Calculated properties

Formula  Symmetry  Theory  Result
Nb3Al5  Cmmm  MS2  unit cell volume (16 atoms) 259.5 Å³
VNb2CN2  C2  DFT (PBEsol)  unit cell volume 121.7 Å³; number of formula units Z 2
monoclinic GaTlSSe  C2/m, monoclinic  SCAN+rVV10  unit cell volume 398.5 Å³; number of formula units Z 4; volume per atom 24.91 Å³
tetragonal VTaN2  P4/mmm, tetragonal  optB88-vdW  unit cell volume (4 atoms) 39.98 Å³; volume per atom 9.996 Å³
cubic SnCoSi  F-43m, cubic  r2SCAN meta-GGA  unit cell volume 190.8 Å³; number of atoms in the cell 12
cotunnite-type CaH2  Pnma  r2SCAN meta-GGA  unit cell volume 141.5 Å³; number of formula units Z 4
A15 V3Au  Pm-3n  r2SCAN meta-GGA  unit cell volume (Z = 2) 113.7 Å³; volume per atom 14.21 Å³
cubic AlScYZn  F-43m, cubic  DFT (PBEsol)  unit cell volume 326.8 Å³; number of formula units Z 4; volume per atom 20.43 Å³
MgZnSe2  R-3m  MACE-MPA-0 (machine-learned potential)  unit cell volume (hexagonal axes) 240.6 Å³; number of formula units Z 3; volume per atom 20.05 Å³
W2Mo2Ni  P1  r2SCAN meta-GGA  unit cell volume (Z = 1) 74.71 Å³
rhombohedral FeTlO2  R-3m, rhombohedral  r2SCAN meta-GGA  unit cell volume (hexagonal axes) 160.8 Å³; number of formula units Z 3
triclinic K2UO2(C2O4)(SO4)·3H2O  P-1, triclinic  r2SCAN+U  unit cell volume (Z = 2) 642.0 Å³
monoclinic Sc3FeNiLi3O8  C2, monoclinic  r2SCAN+U  unit cell volume 316.5 Å³; number of atoms in the cell 32
rhombohedral AlNi2Fe2  R-3m, rhombohedral  r2SCAN meta-GGA  unit cell volume (hexagonal axes) 174.2 Å³; number of formula units Z 3; volume per atom 11.62 Å³
cubic InP  Pm-3m, cubic  r2SCAN meta-GGA  unit cell volume 40.19 Å³; number of atoms in the cell 2
hexagonal GaBaBO3F2  P6_3/m, hexagonal  SevenNet-l3i5+D3(BJ) (machine-learned potential)  unit cell volume (Z = 2) 202.6 Å³; volume per atom 12.66 Å³
rhombohedral Ti3La4O12  R-3, rhombohedral  DFT (PBEsol)  unit cell volume (hexagonal axes) 688.5 Å³; number of formula units Z 3
ZnSeO3  Pbca  DFT-LDA  unit cell volume 506.0 Å³; number of atoms in the cell 40
trigonal In2Mn3VC2  P3m1, trigonal  DFT (PBEsol)  unit cell volume 99.02 Å³; number of atoms in the cell 8
monoclinic SnHgNa2S4  Pc, monoclinic  r2SCAN+rVV10  unit cell volume (16 atoms) 428.3 Å³
trigonal Mg2CaSbI3  P-3m1, trigonal  r2SCAN meta-GGA  unit cell volume (Z = 2) 500.8 Å³
orthorhombic CSi5  Amm2, orthorhombic  DFT (PBE)  unit cell volume (Z = 4) 405.2 Å³; volume per atom 16.88 Å³
monoclinic NiPtCo2Fe4  C2/m, monoclinic  EAM (force field)  unit cell volume (Z = 2) 184.4 Å³
tetragonal CuAl2Mo  P4/mmm, tetragonal  WC  unit cell volume (4 atoms) 56.21 Å³
monoclinic BiLuO4  C2/c, monoclinic  r2SCAN meta-GGA  unit cell volume 305.2 Å³; number of formula units Z 4
K2Li6Pd  R-3m  r2SCAN+rVV10  unit cell volume (hexagonal axes) 784.4 Å³; number of formula units Z 3; volume per atom 29.05 Å³
B1 NaCl  -  PBE0  unit cell volume (8 atoms) 180.3 Å³
tetragonal InTe  I4/mcm, tetragonal  DFT (PBEsol)  unit cell volume 488.7 Å³; number of formula units Z 8
monoclinic NiZrHf2Si4  Pm, monoclinic  r2SCAN meta-GGA  unit cell volume (Z = 1) 130.2 Å³
monoclinic NiY3Ge3  C2/m, monoclinic  r2SCAN meta-GGA  unit cell volume (Z = 4) 577.4 Å³
cubic OsSrRb2O6  Fm-3m, cubic  DFT (PBEsol)  unit cell volume (Z = 4) 640.1 Å³
Sr2Zn5Ga3  P-4m2  r2SCAN meta-GGA  unit cell volume (10 atoms) 201.6 Å³; volume per atom 20.16 Å³